Compound & Symmetry & Method & Result \\
\hline
LaCuGa$_2$Al & I$\bar{4}$m2 & BEEF-vdW & conventional cell volume 197.4 Å³; number of atoms in the cell 10; volume per atom 19.74 Å³ \\
ordered CdS$_{0.5}$Se$_{0.5}$ & Fddd & HSE06 hybrid DFT & conventional cell volume (32 atoms) 693.4 Å³ \\
CaPtP & I4$_1$md & r2SCAN meta-GGA & conventional cell volume (12 atoms) 234.2 Å³; volume per atom 19.52 Å³ \\
GaAlSb$_2$ & P$\bar{4}$m2 & optB88-vdW & cell volume 121.2 Å³; number of formula units Z 1 \\
NiInSn & R3m & r2SCAN meta-GGA & unit cell volume (hexagonal axes) 181.9 Å³; number of atoms in the cell 9 \\
ordered Ta$_{0.5}$Nb$_{0.5}$Ga & Pm & r2SCAN+SOC & unit cell volume 65.27 Å³; number of atoms in the cell 4; volume per atom 16.32 Å³ \\
antimony(III) oxyfluoride & Pnma & r2SCAN meta-GGA & unit cell volume 229.8 Å³; number of atoms in the cell 12 \\
Ge2SbAsTe5 & P3m1 & rev-vdW-DF2 & volume of the unit cell (9 atoms) 259.6 Å³ \\
AgCu$_2$SbTe$_4$ & I$\bar{4}$2m & r2SCAN meta-GGA & volume of the unit cell 472.8 Å³; number of atoms in the cell 16 \\
BaSn$_3$ & P6$_3$/mmc & DFT (PBE) & cell volume V (8 atoms) 259.4 Å³ \\
Rh$_3$Ni & Pm$\bar{3}$m & DFT (PBEsol) & unit cell volume (Z = 1) 51.54 Å³ \\
ordered In$_{0.125}$Ga$_{0.875}$N & Cmm2 & GFN1-xTB (tight binding) & volume of the unit cell (32 atoms) 421.0 Å³; volume per atom 13.16 Å³ \\